Computed values

formula, symmetry, functional, remark, calculated onset–gap separation (E_onset − E_gap) [eV], photon energy hν at the 10 per micron onset of direct absorption [eV], absorption coefficient at 589 nm from direct transitions [per μm], limiting efficiency of a 0.5-micrometre-thick solar cell based on the direct absorption spectrum [%]
Pb2SiSe4, P21/c, r2SCAN+rVV10 shifted to the HSE06 gap, -, 0.30, 2.88, 0.00, 11.8
Sr2PdTiO6, P21/c, r2SCAN shifted to the HSE06 gap, -, 0.10, 2.96, 0.00, 13.0
RbAgZrSeS2, P21/m, r2SCAN+rVV10 shifted to the HSE06 gap, -, 0.97, 2.68, 1.4, 15.3
C18H10N2O2S2, Cc, r2SCAN+rVV10 shifted to the HSE06 gap, -, 0.01, 2.42, 0.00, 13.5
SrSnSe2, P21/m, r2SCAN+rVV10 shifted to the HSE06 gap, -, 0.03, 1.73, 19, 29.5
HgP2, P-3m1, r2SCAN+rVV10 shifted to the HSE06 gap, -, 0.50, 1.08, 32, 0.4
YIn3Se4, R-3m, r2SCAN+rVV10 shifted to the HSE06 gap, -, 0.72, 1.72, 15, 5.6
Fr2NaBi, P63/mmc, r2SCAN+rVV10 shifted to the HSE06 gap, -, 0.30, 1.63, 39, 3.7
Li3PrPm2Se6, C2/m, r2SCAN shifted to the HSE06 gap, 4f levels left out, 0.98, 3.20, 0.00, 2.2
CsCuS4, P-1, r2SCAN+rVV10 shifted to the HSE06 gap, -, 0.10, 2.69, 0.00, 15.5
WP4O12, C2/c, r2SCAN+U shifted to the HSE06 gap, -, 1.53, 4.80, 0.00, 1.5